Calculated properties

cubic F6KNi2 (Fm-3m); PBE+U; largest site-resolved magnetic moment: 1.59 μB; spontaneous magnetization: 0.28 T; absolute value of the spin polarization at E_F: 100 %; FM stabilisation energy against the most favourable competing order: 65 meV per magnetic atom
tetragonal CoF4Rb (P4/mmm); r²SCAN+U; largest site-resolved magnetic moment: 3.09 μB; spontaneous magnetization: 0.00 T; FM stabilisation energy against the most favourable competing order: -139.2 meV per magnetic atom
monoclinic Cl5Cr2Cs2F (Cc); r²SCAN+U+rVV10; largest site-resolved magnetic moment: 3.12 μB; spontaneous magnetization: 0.00 T; FM stabilisation energy against the most favourable competing order: -8 meV per magnetic atom
cubic Co2NiSi (F-43m); r2SCAN; largest site-resolved magnetic moment: 1.66 μB; spontaneous magnetization: 0.96 T; absolute value of the spin polarization at E_F: 25 %; FM stabilisation energy against the most favourable competing order: 41 meV per magnetic atom
cubic rubidium trichloromanganate; HSE06; largest site-resolved magnetic moment: 4.48 μB; spontaneous magnetization: 0.00 T; FM stabilisation energy against the most favourable competing order: -42 meV per magnetic atom [experiment: RbMnCl3 (phase not stated): ordered moment 3.9 μB (for Mn, 4.2 K, from (100)+(003)+(101) magnetic lines, neutron diffraction)]
cubic Co3Fe11Ir2 (Pm-3m); r2SCAN; largest site-resolved magnetic moment: 3.02 μB; spontaneous magnetization: 2.29 T; absolute value of the spin polarization at E_F: 42 %; FM stabilisation energy against the most favourable competing order: 245 meV per magnetic atom
CoRh2Zn (Fm-3m); r2SCAN; largest site-resolved magnetic moment: 2.44 μB; spontaneous magnetization: 0.85 T; absolute value of the spin polarization at E_F: 81 %; FM stabilisation energy against the most favourable competing order: 80.1 meV per magnetic atom
Ba3Gd2Sc2O9 (R3); PBE; largest site-resolved magnetic moment: 6.75 μB; spontaneous magnetization: 0.00 T
CeRuGe (P4/nmm); r2SCAN; largest site-resolved magnetic moment: 0.94 μB; spontaneous magnetization: 0.22 T; absolute value of the spin polarization at E_F: 22 %; FM stabilisation energy against the most favourable competing order: 2 meV per magnetic atom
Mn2Co2As2N (I4/mmm); r2SCAN; largest site-resolved magnetic moment: 3.00 μB; spontaneous magnetization: 0.00 T; absolute value of the spin polarization at E_F: 0.0 %; FM stabilisation energy against the most favourable competing order: -122.1 meV per magnetic atom
tetragonal Fe3Zn (P4/mmm); r2SCAN; largest site-resolved magnetic moment: 2.75 μB; spontaneous magnetization: 1.88 T; absolute value of the spin polarization at E_F: 74 %; FM stabilisation energy against the most favourable competing order: 135.1 meV per magnetic atom
tetragonal BaFeO4 (barium ferrate(VI)) (I4_1/a); r2SCAN; largest site-resolved magnetic moment: 1.28 μB; spontaneous magnetization: 0.00 T; FM stabilisation energy against the most favourable competing order: -7 meV per magnetic atom
tetragonal AcCrLaS4 (I4mm); r²SCAN+rVV10; largest site-resolved magnetic moment: 2.98 μB; spontaneous magnetization: 0.00 T; FM stabilisation energy against the most favourable competing order: -76 meV per magnetic atom
orthorhombic NiP2Rb2 (Imma); r2SCAN (remark: the magnetic order is undecided); largest site-resolved magnetic moment: 0.20 μB
orthorhombic CsFeMgSe3 (Cmcm); r²SCAN+rVV10; largest site-resolved magnetic moment: 3.51 μB; spontaneous magnetization: 0.00 T; FM stabilisation energy against the most favourable competing order: -220 meV per magnetic atom
Eu2SiSe4 (P21); r²SCAN+rVV10; largest site-resolved magnetic moment: 6.89 μB; spontaneous magnetization: 0.88 T; FM stabilisation energy against the most favourable competing order: 1 meV per magnetic atom
Rb10Li4Fe5O20 (Cmc21); r²SCAN+U (remark: the magnetic order is undecided); largest site-resolved magnetic moment: 2.33 μB; spontaneous magnetization: 0.25 T
orthorhombic CCoMnSiSm (Cmc2_1); r2SCAN (remark: 4f moments left out); largest site-resolved magnetic moment: 2.35 μB; spontaneous magnetization: 0.00 T; absolute value of the spin polarization at E_F: 0.0 %; FM stabilisation energy against the most favourable competing order: -23 meV per magnetic atom
orthorhombic F5ORbW2 (F222); r²SCAN+rVV10; largest site-resolved magnetic moment: 0.66 μB; spontaneous magnetization: 0.00 T
La2Bi (I4/mmm); r²SCAN+rVV10; largest site-resolved magnetic moment: 0.25 μB; spontaneous magnetization: 0.11 T; absolute value of the spin polarization at E_F: 15 %; FM stabilisation energy against the most favourable competing order: 5 meV per magnetic atom
tetragonal Ba2GdNaTe4 (I4/mmm); r²SCAN+rVV10; largest site-resolved magnetic moment: 7.03 μB; spontaneous magnetization: 0.00 T; FM stabilisation energy against the most favourable competing order: -5 meV per magnetic atom
orthorhombic BaGd2O4 (Cmcm); PBE; largest site-resolved magnetic moment: 6.77 μB; spontaneous magnetization: 0.00 T; FM stabilisation energy against the most favourable competing order: -6 meV per magnetic atom
tetragonal BiSc2 (P4/nmm); r²SCAN+rVV10 (remark: the magnetic order is undecided); largest site-resolved magnetic moment: 0.36 μB; spontaneous magnetization: 0.07 T; absolute value of the spin polarization at E_F: 12 %; FM stabilisation energy against the most favourable competing order: 3 meV per magnetic atom
orthorhombic MnCl2 (manganous chloride) (Pmmn); r²SCAN+rVV10; largest site-resolved magnetic moment: 4.31 μB; spontaneous magnetization: 0.00 T; FM stabilisation energy against the most favourable competing order: -33 meV per magnetic atom